{"compound": "YPd5Al2", "space_group": "#139", "method": "r2SCAN", "closest Pd–Al contact distance [Å]": 2.55, "closest Y–Pd contact distance [Å]": 2.91}
{"compound": "La2Zr2O7 pyrochlore", "method": "LDA", "remark": "doubtful", "directional harmonic mean hole mass ⟨1/mh*⟩⁻¹ [m_0]": 0.794}
{"compound": "Mg2Rh5AlB2", "space_group": "#127", "method": "r²SCAN+SOC", "remark": "The undoped crystal's own electrons and holes change the coefficient by 10 μV/K or more up to 10²¹ per cm³ at 300 K, up to 10²¹ at 600 K and up to 10²¹ at 900 K, and the second set's often at heavier doping and lower temperature too. Those values hang on the overlap, and on giving electrons and holes the same relaxation time. r2SCAN can close a real gap", "intrinsic Saa(300 K) [uV/K]": 6, "intrinsic Saa(600 K) [uV/K]": 10, "intrinsic Saa(900 K) [uV/K]": 12, "Sc (undoped, 300 K) [uV/K]": 11, "Sc (undoped, 600 K) [uV/K]": 20, "Sc (undoped, 900 K) [uV/K]": 30}
{"compound": "GeO", "space_group": "#19", "method": "perturbation theory (r²SCAN)", "ε_inf specified in the AMSET settings": 6.4}
{"compound": "ZnSnBi2", "space_group": "#122", "system": "+1.5% strain along [001], no Poisson relaxation", "method": "PBEsol", "remark": "without LO-TO splitting", "highest-frequency Γ mode without LO–TO splitting [cm-1]": 167}
{"compound": "La3Cu2CoO9", "space_group": "#164", "method": "r²SCAN+U", "remark": "has imaginary modes", "wavenumber of the most imaginary phonon mode [cm-1]": -172}
{"compound": "PdCu3Au3", "space_group": "#148", "method": "r2SCAN", "Pd 4d projected DOS at the Fermi level (states/eV per Pd atom)": 0.31, "Cu 3d projected DOS at the Fermi level (states/eV per Cu atom)": 0.11, "Au 5d projected DOS at the Fermi level (states/eV per Au atom)": 0.085}
{"compound": "Sr4Mg3Al", "space_group": "#123", "method": "r2SCAN", "electric field gradient Vzz at Al [×10²¹ V/m²]": -0.76, "asymmetry parameter η of the Al EFG tensor": 0.00, "absolute value of eQV_zz/h at the aluminum nucleus [MHz]": 2.70, "highest Al NQR frequency [MHz]": 0.810}
{"compound": "Ti3TaRu2", "space_group": "#123", "system": "point defect Mo(Ta), 1 of 4 replaced", "method": "PET-OMAD-S (machine-learned potential)", "substitution energy E_sub [eV]": -0.09}
{"compound": "MnCuZn2", "space_group": "P4/mmm", "method": "r2SCAN", "Mn 3d projected DOS at the Fermi level (states/eV per Mn atom)": 0.48, "Cu 3d projected DOS at the Fermi level (states/eV per Cu atom)": 0.069, "Zn 3d projected DOS at the Fermi level (states/eV per Zn atom)": 0.009}
{"compound": "Sc2ZnGa(110) surface", "space_group": "#225", "system": "4.7 Å slab", "method": "HSE06", "remark": "doubtful", "average DOS within approximately ±0.2 eV of the Fermi level [states/eV per atom]": 0.802}
{"compound": "Ba2GaSbO6", "space_group": "#225", "system": "point defect K(Ba)", "method": "r²SCAN, against HSE06's band edges", "dopant acceptor ionisation energy from the valence-band edge [eV]": 0.51, "deepest defect level measured from the nearest band edge [eV]": 0.51}
{"compound": "2H-TaS2", "space_group": "P63/mmc", "system": "no spin", "method": "r²SCAN+rVV10", "theoretical density [g/cm³]": 7.00, "DOS at the Fermi level [per eV per atom]": 0.757, "experiment": "TaS2 (hexagonal, P63/mmc): density 6.86 g/cm³"}
{"compound": "Sr2W2N5(001) surface", "space_group": "#12", "system": "N termination above Sr", "method": "r2SCAN", "work function Φ [eV]": 1.96}
{"compound": "BeB10CAs2", "space_group": "Cm", "method": "diffusion Monte Carlo on cohesion (with LDA's fixed nodes)", "diffusion Monte Carlo cohesive energy [eV atom⁻¹]": 5.59}
{"compound": "Ta2W9Mo", "space_group": "P-3m1", "system": "(10-10) surface, 3.9 Å film", "method": "r2SCAN", "E_surf [J/m^2]": 3.53}